Computed values

With r2SCAN+rVV10, we obtain for Mg6GeTe8 (space group Imm2) a cell volume V (Z = 2) of 1005 Å³.
With PBE0, we obtain for CsYTe3O8 (space group R-3) a cell volume (hexagonal axes, 78 atoms) of 1360 Å³.
With r2SCAN+rVV10, we obtain for Cu2Al2SeS3 (space group C2) a conventional cell volume of 302.7 Å³ and a number of atoms in the cell of 16.
Calculations on Sr2MgZn (space group P4mm) with r2SCAN+SOC yield a unit cell volume of 134.9 Å³ and a number of formula units Z of 1.
Calculations on CaMgPd2Zn (space group I-4m2) with DFT-PBEsol yield a conventional cell volume (10 atoms) of 191.2 Å³.
Calculations on La3CuGeSe7 (space group P63) with AM05 yield a cell volume V of 600.7 Å³, a number of atoms in the cell of 24 and a volume per atom of 25.03 Å³.
Calculations on GeS (space group P21/m) with r2SCAN+rVV10 yield a unit cell volume (4 atoms) of 82.61 Å³.
With DFT-r2SCAN, we obtain for Ca3N2 (space group Ia-3) a cell volume (Z = 16) of 1482 Å³.
Calculations on LiGa2SbSe2 (space group I-4m2) with DFT-HSE06 yield a volume of the unit cell of 303.8 Å³ and a number of atoms in the cell of 12.
Calculations on LaPt2Sn (space group R-3m) with vdW-DF2 yield a unit-cell volume (hexagonal axes) of 300.7 Å³, a number of formula units Z of 3 and a volume per atom of 25.06 Å³.
Calculations on Ti3Ga (space group Pmmn) with DFT-r2SCAN yield a unit-cell volume (Z = 2) of 129.8 Å³.
Calculations on C16H24Br2N4O2S2 (space group P-1) with r2SCAN+rVV10 yield a cell volume V of 497.0 Å³ and a number of atoms in the cell of 50.
Calculations on TlGa3Al2N6 (space group P3m1) with SevenNet-0 (machine-learned potential) yield a unit cell volume of 147.3 Å³, a number of formula units Z of 1 and a volume per atom of 12.27 Å³.
With SevenNet-l3i5 (machine-learned potential), we obtain for ZrNiGe (space group Pnma) a cell volume (12 atoms) of 190.6 Å³.
With DFT-r2SCAN, we obtain for SnTe (space group I4/mmm) a unit cell volume of 274.1 Å³, a number of formula units Z of 4 and a volume per atom of 34.26 Å³.
Calculations on Zr6AlSiC4 (space group P-6m2) with DFT-PBE yield a unit-cell volume of 187.5 Å³, a number of formula units Z of 1 and a volume per atom of 15.62 Å³.
Calculations on InGaAsSb (space group Pm) with PET-MAD-S 1.6 (machine-learned potential) yield a volume of the conventional unit cell of 229.3 Å³, a number of formula units Z of 2 and a volume per atom of 28.66 Å³.
With SevenNet-0 (machine-learned potential), we obtain for TiAuSi2 (space group P4/mmm) (remark: doubtful: it relaxed to a cell whose proportions differ from the given one's by over 8%) a cell volume V of 62.37 Å³, a number of formula units Z of 1 and a volume per atom of 15.59 Å³.
Calculations on MgSnSe3 (space group R-3) with PET-OMat-S (machine-learned potential) yield a unit cell volume (hexagonal axes) of 760.9 Å³ and a number of formula units Z of 6.
With PET-OMAD-S (machine-learned potential), we obtain for C15 SrRh2 a unit cell volume of 441.3 Å³, a number of formula units Z of 8 and a volume per atom of 18.39 Å³.
Calculations on CsCl-type YbIn with MS0 yield a cell volume V (Z = 1) of 53.05 Å³.
Calculations on rhombohedral Sb (space group R-3m) with rev-vdW-DF2 yield a unit cell volume (hexagonal axes, 6 atoms) of 187.0 Å³.
Calculations on LiAgF4 (space group I4/mcm) with DFT-r2SCAN yield a unit cell volume (Z = 4) of 280.6 Å³ and a volume per atom of 11.69 Å³.
Calculations on CsNaInI3 (space group P21/m) with r2SCAN+rVV10 yield a unit cell volume (12 atoms) of 514.8 Å³.